Calculated properties

[r2SCAN] ScMgCu4Al2 (P4/mmm): average Sc Bader charge = 1.50 e, average Mg Bader charge = 1.60 e, average Cu Bader charge = -1.18 e, average Al Bader charge = 0.82 e
[PBEsol] tetragonal Sr2CoOsO6: current-weighted MFP at 300 K = 2.9 nm, absolute value of the transport spin polarization = 0.0 %
[r2SCAN] monoclinic BaSbF7 (P21/c): volume per atom = 15.4 Å³ per atom
[r2SCAN + SOC] PbReO4Cl (Pmn21), holes: peak thermoelectric power factor per relaxation time at 300 K = 8.1 ×10¹⁰ W/(m K² s), peak thermoelectric power factor per relaxation time at 600 K = 12 ×10¹⁰ W/(m K² s), peak thermoelectric power factor per relaxation time at 900 K = 14 ×10¹⁰ W/(m K² s)
[HSE12s] monoclinic Bi3AsSe3(0 1 0) slab (P21/m), 6.3 Å slab: calculated direct band gap = 0.501 eV
[HSE06] wurtzite ZnO (P63mc), Na on Zn's site next to interstitial Zn (remark: Na_Zn–Zn_i(+1) has rearranged away from the named sites; a level of Na_Zn may be missing): binding energy E_b (Fermi level at the valence band maximum, energy released on pairing) = 2.36 eV, binding energy E_b (Fermi level in the middle of the gap, energy released on pairing) = 2.36 eV, binding energy E_b (Fermi level at the conduction band minimum, energy released on pairing) = 2.36 eV, binding energy E_b (neutral pair from neutral constituents, energy released on pairing) = 4.89 eV
[r2SCAN] orthorhombic Sc4As3S (Cmmm): distance from scandium to the furthest atom in its first coordination sphere = 2.710 Å
[r2SCAN+rVV10] monoclinic C8H7NO3S (P21/m): V_zz at the N nucleus = -9.57 ×10²¹ V/m², η_Q(N) = 0.17, absolute value of eQV_zz/h at the nitrogen nucleus = 4.73 MHz, frequency of the uppermost N NQR line = 3.75 MHz, V_zz at the S nucleus = 5.71 ×10²¹ V/m², η_Q(S) = 0.24
[r2SCAN] orthorhombic YHfZn4 (Pmmm): imaginary part of the dielectric constant due to interband transitions at 3 eV = 8.5, imaginary part of the dielectric constant due to interband transitions at 5 eV = 11
[r2SCAN with HSE06 band edges] Be2TeSe (I-42d), interstitial Be: (2+/+) level relative to the valence band maximum = 1.61 eV, (2+/+) level's depth below the conduction band minimum = 1.34 eV, (+/0) level relative to the valence band maximum = 1.74 eV, donor ionization energy (+/0) = 1.21 eV, acceptor ionization energy (0/-) = 2.90 eV
[r2SCAN+rVV10] Zr–Al–Hf–O–N glass (18.4 at.% Zr, 11.9 at.% Al, 8 at.% Hf, 43.8 at.% O and 17.9 at.% N) (remark: a learned potential made the glass; this method failed its lab check; its conductivities tend to be low): κ_AF at 100 K = 0.426 W m-1 K-1, κ_AF at 150 K = 0.618 W m-1 K-1, κ_AF at 200 K = 0.765 W m-1 K-1, κ_AF at 250 K = 0.872 W m-1 K-1, κ_AF at 400 K = 1.05 W m-1 K-1, κ_AF at 500 K = 1.10 W m-1 K-1
[r2SCAN] orthorhombic Sr2Si5N8 (Pmn21) (remark: signs depend on the cell's orientation): piezoelectric coefficient d15 = 1.4 pC/N, piezoelectric coefficient d24 = 0.9 pC/N, piezoelectric coefficient d31 = 0.3 pC/N, piezoelectric coefficient d32 = -0.2 pC/N, piezoelectric coefficient d33 = -0.1 pC/N
[r2SCAN+rVV10] monoclinic W2O2ClF5 (C2/m): electronic density of states near the Fermi level (within about 0.4 eV) = 0.536 states/eV per atom, highest zone-center phonon frequency of the computed cell = 838.4 1/cm
[revPBE] monoclinic Ga4SnSe7 (Pc): heat of formation = -0.56 eV/atom
[WC] MnCoSi2 (P4/mmm): electronic density of states near the Fermi level (within about 0.4 eV) = 0.377 states/eV per atom
[r2SCAN] Sn3Pt on a-Al2O3 (remark: a learned potential made the glass): work function Φ of the detached electrode = 4.267 eV, work of separation with slabs frozen at the interface geometry = 0.393 J m-2
[r2SCAN with HSE06 band edges] tetragonal AgCuAl2S4 (I-42m), Sr incorporated on the Ag sublattice (Sr_Ag), growth conditions most conducive to defect formation: formation energy in the +1 charge state with the Fermi level at the valence band maximum = 1.15 eV, formation energy in the 0 charge state with the Fermi level at the valence band maximum = 3.67 eV, formation energy in the -1 charge state with the Fermi level at the valence band maximum = 6.58 eV
[r2SCAN] hexagonal close-packed Tc: ħω_p = 8.37 eV, Fermi-surface rms average of v_F = 6.54 ×10⁵ m/s, ρ_0 × λ = 4.88 ×10⁻¹⁶ Ω m², minimum plasma frequency = 7.66 eV, maximum plasma frequency = 9.62 eV, product of bulk resistivity and mean free path (ρ_0λ) along the optimal axis = 3.81 ×10⁻¹⁶ Ω m²
[PBEsol] orthorhombic Ta3W3Ti2 (Immm), at 8 GPa: volume per atom = 15.9 Å³ per atom
[r2SCAN] orthorhombic CuCoZrS4 (Imma): calculated minimum direct band gap = 0.44 eV
[r2SCAN] cubic KSrTbWO6 (F-43m) (remark: 4f levels left out): calculated band-gap energy = 2.97 eV
[r2SCAN+U] triclinic SrCr2(P2O7)2 (P-1): C44 = 71.9 GPa, C55 = 68.2 GPa, C66 = 39.6 GPa, C14 = 6.5 GPa, C15 = 15.4 GPa, C16 = -19.8 GPa
[PBEsol] tetragonal LaNaOS (P4/nmm): hole eff. mass (directional harmonic avg.) = 0.761 mₑ, G_Hill = 31.65 GPa, E_VRH = 81.25 GPa, elastic stiffness constant C11 = 130.3 GPa, elastic stiffness constant C12 = 32.95 GPa
[r2SCAN+rVV10] rhombohedral KPbSCl (R3m): effective mass of electrons = 0.49 mₑ
[r2SCAN] monoclinic Ca3Al2N4 (C2/c), at a temperature of 300 K: cutoff frequency for 50% of the phonon heat transport in 100 nm grains = 100 1/cm, cutoff frequency for 90% of the phonon heat transport in 100 nm grains = 369 1/cm
[r2SCAN+U] tetragonal Ba3FeSbO7 (I4mm), neutral O monovacancy (V_O), under O-rich growth conditions, 2a site at x = 0, y = 0, z = 0.69: net moment change = 0.0 μB
[r2SCAN] monoclinic Sc4GaTe2Se (P2/m), neutral native Te interstitial (Te_i), 32-atom host supercell: maximum host-atom displacement Δr_max = 2.510 Å
[r2SCAN] orthorhombic VRh5 (Cmmm): shear modulus of elasticity = 157 GPa, Young's modulus = 396 GPa, ν = 0.26, D_calc = 11.6 g cm⁻³, bulk modulus = 276 GPa, A^U = 0.41
[r2SCAN] Ta2S (Pbcm), (001) surface, ending in S over Ta and, on the other side, ending in Ta over S: mean E_surf = 0.74 J m-2, directionally averaged mean tensile surface stress f = 1.5 N/m
[SevenNet-l3i5 (machine-learned potential)] orthorhombic InBiO4 (Cmmm), biaxial ε_∥ = -0.75%, (001) plane: strain energy = 0.959 meV atom⁻¹, average in-plane stress (tensile positive) = -1.479 GPa
[r2SCAN] rhombohedral ordered LiMg0.5Hg0.5F3 (R3): static ε_r = 8.7
[r2SCAN+rVV10] triclinic PbRuF7 (P-1): electron density-of-states effective mass = 18 mₑ, conduction band effective density of states N_c at 300 K = 1.9e+21 cm^-3, separation between the lowest conduction band and the next one of the same spin = 0.00 eV, hole eff. mass = 7.7 mₑ, hole DOS effective mass = 6.5 mₑ, N_V (300 K) = 4.1e+20 cm^-3